Q: What does DFT (r2SCAN) give for Sr₂TaN₃ (space group C2/c)?
A: The specific heat at 300 K is 0.309 J/(g K).

Task: estimate the r2SCAN+rVV10 result for stannite Cu₂ZnSiTe₄.
Answer: specific heat at 300 K 0.261 J/(g K)

Q: What does r2SCAN+rVV10 give for Ga₃AlSb₄ (space group P-43m)?
A: The specific heat at 300 K is 0.261 J/(g K).

Task: estimate the DFT (r2SCAN) result for zinc-blende BeS (space group F-43m).
Answer: specific heat at 300 K 0.890 J/(g K)

Q: What does DFT (r2SCAN) give for alpha-CuInSe₂?
A: The specific heat at 300 K is 0.287 J/(g K).

Task: estimate the DFT (r2SCAN) result for In₂S₃ (space group I4₁/amd).
Answer: specific heat at 300 K 0.356 J/(g K)

Q: What does DFT (r2SCAN) give for LiNbO3-type ZnTiO₃?
A: The specific heat at 300 K is 0.606 J/(g K).

Task: estimate the DFT (r2SCAN) result for 2H-CuScO₂.
Answer: specific heat at 300 K 0.561 J/(g K)